First-principles data

Calculations on tetragonal NaLaTi2O6 (I-42m, tetragonal) with BLYP yield a volume of the conventional unit cell of 243.8 Å³ and a number of formula units Z of 2.
Calculations on gamma′-Fe4C (Pm-3m) with MACE-MPA-0 (machine-learned potential) yield a volume of the conventional unit cell (Z = 1) of 53.38 Å³ and a volume per atom of 10.68 Å³.
With PBEsol, we obtain for orthorhombic La4Pt4Bi3Sb (Imm2, orthorhombic) a volume of the conventional unit cell (Z = 2) of 611.2 Å³.
With PBEsol, we obtain for tetragonal Sc4SnSe3 (I4/mmm, tetragonal) a volume of the conventional unit cell (Z = 2) of 334.9 Å³ and a volume per atom of 20.93 Å³.
Calculations on Mo2As2P (Cm) with PET-OMat-S (machine-learned potential) yield a volume of the conventional unit cell of 342.1 Å³ and a number of atoms in the cell of 20.
With HSE12, we obtain for rhombohedral Sr2BiCl (R-3m, rhombohedral) a volume of the conventional unit cell (hexagonal axes) of 432.7 Å³ and a number of formula units Z of 3.
Calculations on Ge4TeSe3 (Pm-3m) with rev-vdW-DF2 yield a volume of the conventional unit cell of 187.9 Å³ and a number of formula units Z of 1.
Calculations on tetragonal Be2Al3BS8 (P-4, tetragonal) with HSE06 yield a volume of the conventional unit cell of 252.6 Å³ and a number of atoms in the cell of 14.
Calculations on cubic CuSn2 (Fm-3m, cubic) with r2SCAN yield a volume of the conventional unit cell of 265.7 Å³ and a number of atoms in the cell of 12.
Calculations on cubic BaRh2O4 (Fd-3m, cubic) with r2SCAN yield a volume of the conventional unit cell of 777.3 Å³ and a number of formula units Z of 8.
Calculations on cubic MgZn3S4 (P-43m, cubic) with OFR2 yield a volume of the conventional unit cell of 160.0 Å³ and a number of atoms in the cell of 8.
With r²SCAN+rVV10, we obtain for Rb3NbS4 (Pnma) a volume of the conventional unit cell (32 atoms) of 1007 Å³.
Calculations on orthorhombic In2Sn2S5 (Pmc21, orthorhombic) with r²SCAN+rVV10 yield a volume of the conventional unit cell of 852.1 Å³ and a number of atoms in the cell of 36.
With PET-OMat-S (machine-learned potential), we obtain for RhPtNiGa (F-43m) a volume of the conventional unit cell of 218.9 Å³ and a number of atoms in the cell of 16.
With PET-OMat-S (machine-learned potential), we obtain for tetragonal Ti2TaAlRu4 (P4/mmm, tetragonal) a volume of the conventional unit cell (Z = 1) of 117.9 Å³ and a volume per atom of 14.74 Å³.
Calculations on trigonal Pb3S2Se (P31m, trigonal) with PET-OMat-S (machine-learned potential) yield a volume of the conventional unit cell (12 atoms) of 413.5 Å³.
Calculations on NbNiTe5 (Cmcm) with r²SCAN+rVV10 yield a volume of the conventional unit cell of 745.4 Å³ and a number of atoms in the cell of 28.
With r2SCAN, we obtain for orthorhombic Ga3AlO6 (Pna21, orthorhombic) a volume of the conventional unit cell of 393.2 Å³ and a number of formula units Z of 4.
With r²SCAN+rVV10, we obtain for tetragonal Cu2MgGeSe4 (I-4, tetragonal) a volume of the conventional unit cell of 357.4 Å³, a number of atoms in the cell of 16 and a volume per atom of 22.34 Å³.
Calculations on tetragonal Ba2SrCa7Zn2 (I4mm, tetragonal) with PET-OMat-S (machine-learned potential) yield a volume of the conventional unit cell of 967.4 Å³, a number of formula units Z of 2 and a volume per atom of 40.31 Å³.
With r2SCAN, we obtain for orthorhombic Hf2GeO2 (Cmcm, orthorhombic) a volume of the conventional unit cell of 2235 Å³ and a number of formula units Z of 32.
Calculations on orthorhombic Ag2In2GaSn3 (C222, orthorhombic) with PET-OMat-S (machine-learned potential) (remark: doubtful: it relaxed to a cell whose proportions differ from the given one's by over 8%) yield a volume of the conventional unit cell of 384.9 Å³ and a number of formula units Z of 2.
Calculations on Mg2Cd2S3Se (Cmm2) with PET-OMat-S (machine-learned potential) yield a volume of the conventional unit cell of 407.7 Å³, a number of atoms in the cell of 16 and a volume per atom of 25.48 Å³.
With vdW-DF3-opt2, we obtain for orthorhombic BiGaSe3 (Ama2, orthorhombic) a volume of the conventional unit cell of 579.8 Å³, a number of atoms in the cell of 20 and a volume per atom of 28.99 Å³.